At the r2SCAN level, HfZr12Zn3 [P4/mmm] shows a nearest neighbours (Zr–Zr) of 3.04 Å, a nearest neighbours (Zr–Zn) of 3.06 Å and a nearest neighbours (Hf–Zr) of 3.11 Å.